DFT results

Calculations on CaSbS2F in P4/nmm with r2SCAN+rVV10 yield a layer height h from lowest to highest nucleus of 10.27 Å, a single-layer strain on separation from the parent crystal of 0.0 %, a centre-to-centre layer separation in the crystal of 13.56 Å and a shortest distance between atoms in adjacent layers of 3.48 Å.

With r2SCAN+rVV10, we obtain for CaMgCl4 in P2/m a layer height h from lowest to highest nucleus of 2.83 Å, a single-layer strain on separation from the parent crystal of 0.0 %, a centre-to-centre layer separation in the crystal of 5.81 Å and a shortest distance between atoms in adjacent layers of 3.64 Å.

With r2SCAN+rVV10, we obtain for HfTeSe4 in C2/m a layer height h from lowest to highest nucleus of 3.19 Å, a single-layer strain on separation from the parent crystal of 0.0 %, a centre-to-centre layer separation in the crystal of 6.16 Å and a shortest distance between atoms in adjacent layers of 3.65 Å.

With r2SCAN+rVV10, we obtain for Y4As3 in R-3m a layer height h from lowest to highest nucleus of 9.75 Å, a single-layer strain on separation from the parent crystal of -0.2 %, a centre-to-centre layer separation in the crystal of 12.89 Å and a shortest distance between atoms in adjacent layers of 3.89 Å.